First-principles data

K$_5$I$_4$Cl [Immm, #71]; r²SCAN+rVV10; unit cell volume: 808.0 Å³; number of formula units Z: 2
Ga$_4$N$_3$As [Pmm2, #25]; r2SCAN; unit cell volume: 109.3 Å³; number of formula units Z: 1; volume per atom: 13.66 Å³